Q: What does HSE06 give for Cu3Au-type PdCu3 ([110] axis strained by +1.5%, remaining dimensions unchanged) (remark: doubtful: the k-mesh, or the interpolation on it, may be too coarse)?
A: The DOS near E_F (about ±0.2 eV) is 0.262 states/eV per atom and the Fermi velocity averaged over the Fermi surface is 9.931 10⁵ m/s.

Q: What does HSE06 + SOC give for mobile holes (h⁺) in Ca2MgO3 [#164]?
A: The 300 K Seebeck coefficient when doped to 1e+18 carriers per cubic centimeter is 558 μV K⁻¹, the 300 K Seebeck coefficient when doped to 1e+19 carriers per cubic centimeter is 363 μV K⁻¹, the 300 K Seebeck coefficient when doped to 1e+20 carriers per cubic centimeter is 195 μV K⁻¹ and the 300 K Seebeck coefficient when doped to 1e+21 carriers per cubic centimeter is 97 μV K⁻¹.

Task: estimate the r2SCAN result for TbPt2In [#194].
Answer: formation enthalpy -1.09 eV atom⁻¹

Task: estimate the r2SCAN+U result for MnRhAsO6 [#163].
Answer: magnetization M 0.33 μB/atom

Q: What does r2SCAN + SOC give for RbCuThS3 [Cmcm]?
A: The energy separation of the spin-split valence bands is 0.00 meV, the linear-in-k valence-band spin-splitting parameter is 0.00 eV Å, the spin splitting of the conduction band is 0.00 meV and the spin-splitting strength α in the conduction band is 0.00 eV Å.

Task: estimate the r2SCAN result for Ir32PtIn15B32 [#12].
Answer: formation enthalpy -0.25 eV atom⁻¹

Q: What does HSE06 give for CoGa2 [#123] (+2% isotropic strain within the (110) plane)?
A: The DOS near E_F (about ±0.2 eV) is 0.407 states/eV per atom and the Fermi velocity averaged over the Fermi surface is 7.084 10⁵ m/s.

Q: What does r2SCAN+rVV10 give for Cr2TiSe6 [#12]?
A: The G is 14.3 GPa, the Young's modulus E is 38.2 GPa, the Poisson's coefficient ν is 0.34, the ρ is 5.39 g/cc, the bulk modulus is 36.7 GPa and the universal elastic anisotropy (A_U) is 5.9.

Task: estimate the r2SCAN+rVV10 result for BaCu2Te2(100) [#62] (terminated by Ba over Te).
Answer: theoretical surface band gap 0.48 eV

Task: estimate the HSE06 result for CaLaNiO4 [#107].
Answer: theoretical bandgap E_g for a single spin orientation 3.53 eV

Q: What does r2SCAN give for LaCu2Al4Si [#129]?
A: The G is 72.6 GPa, the Young's modulus E is 175 GPa, the Poisson's coefficient ν is 0.21, the ρ is 4.78 g/cc, the bulk modulus is 99.3 GPa and the universal elastic anisotropy (A_U) is 0.08.

Q: What does r2SCAN give for Yb3Pd4 [#148]?
A: The average volume per atom is 20.1 Å3/atom.

Task: estimate the r2SCAN result for Zr2B3 [#63].
Answer: G 186 GPa, Young's modulus E 431 GPa, Poisson's coefficient ν 0.16, ρ 6.17 g/cc, bulk modulus 208 GPa and universal elastic anisotropy (A_U) 0.10

Task: estimate the HSE06 result for MgSeO4 [#62].
Answer: optical permittivity ε_opt 2.71, n 1.65, optical birefringence 0.011, below-gap reflectance 0.059 and electronic polarizability 6.45 Å³ per formula unit

Task: estimate the r2SCAN result for Cs2GeTe3 [C2/m].
Answer: magnetization M 0.00 μB/atom

Q: What does r2SCAN give for NiRhPt2 [#123]?
A: The V_zz(Ni) is 3.73 ×10²¹ V/m², the asymmetry parameter of the electric field gradient at Ni is 0.00, the absolute value of the nuclear quadrupole coupling constant of nickel is 14.6 MHz, the highest ν_NQR(Ni) is 7.30 MHz, the V_zz(Rh) is -2.03 ×10²¹ V/m² and the asymmetry parameter of the electric field gradient at Rh is 0.00.

Q: What does r2SCAN+rVV10 give for tetragonal Si3Ge(112) [diamond structure (110)] covered by rutile ruthenium dioxide (100)?
A: The minimum interfacial distance is 1.66 Å and the interfacial dipole is 0.755 eV.

Q: What does r2SCAN+U, with HSE06's ε∞ give for SrMn(CO3)2 [#167]?
A: The ε(0) is 9.9.

Q: What does r2SCAN give for Ga5AlP4Sb2 [Pmm2] (+0.75% biaxial strain in the (001) plane)?
A: The softest optical mode frequency at q = 0 (negative if unstable) is 54.42 cm-1.

Task: estimate the r2SCAN shifted to the HSE06 gap result for Na2Cu2PuS4 [#12].
Answer: n at 589 nm along the indicatrix axis 34° from the crystallographic c axis 2.41, refractive index n at 31° from [100] (λ = 589 nm) 3.05 and principal refractive index at 589 nm (29° from b) 2.95

Q: What does r2SCAN+rVV10 give for a-Si–C–H (29 at.% Si, 42 at.% C and 29 at.% H, 2.034 g/cc) (remark: a learned potential made the glass)?
A: The hydrostatic pressure is -3.2 GPa.

Q: What does r2SCAN+rVV10 give for ZrGeTeSe3 [#36]?
A: The m_h* (∥ c) is 0.31 m0, the hole effective mass along b is 0.59 m0 and the hole effective mass along the a axis is 1.1 m0.

Task: estimate the r2SCAN result for La2Mg2Zn15 [R-3m].
Answer: number of electrons per f.u. not assigned to any atom 0.06

Q: What does revTPSS give for TiSnS2Se2 [P-3m1] (remark: doubtful: it includes the strain energy of another functional's geometry)?
A: The formation enthalpy is -0.81 eV atom⁻¹.

Q: What does r2SCAN give for B_i in a-O0.6Zn0.2Sn0.2 (mean value for the sites sampled) (remark: the same calculation in HSE06 failed its lab check; a learned potential made the glass; only 3 of 6 sites gave a value)?
A: The transition level ε(+3/+1) measured from the VBM is 1.17 eV.

Task: estimate the r2SCAN + SOC result for C28H32MnN10O8 [#2].
Answer: magnetic anisotropy energy (MAE) 0.014 meV per magnetic atom and magnetic polarization J (spin only) 0.08 T

Task: estimate the HSE06 result for PbCd2S3 [#31] (carriers: holes).
Answer: smallest principal hole effective mass (HSE06) 1.14 m0, HSE06 hole effective mass along the heaviest direction 1.70 m0, assured hole density-of-states effective mass (HSE06) 3.34 m0, hole Fermi surface complexity factor (HSE06) 4.5, assured N_v*K* for holes (HSE06) 4.1 and HSE06 minimum direct VB1–VB2 splitting near the VBM 0.05 eV

Q: What does r2SCAN give for LaYCoCu [#38]?
A: The K_0 is 54 GPa.

Q: What does r2SCAN+rVV10 give for Ba3CaSe4 [#123]?
A: The formation enthalpy is -2.32 eV atom⁻¹.

Q: What does r2SCAN give for ScAsSe [Pnma]?
A: The electron effective mass is 0.50 m0.

Task: estimate the evGW0@r2SCAN result for C7H3ClN2O2 [#2].
Answer: theoretical energy gap 6.22 eV

Task: estimate the r2SCAN+rVV10 result for Rb3LaAc2Te6 [#12].
Answer: theoretical energy gap 2.10 eV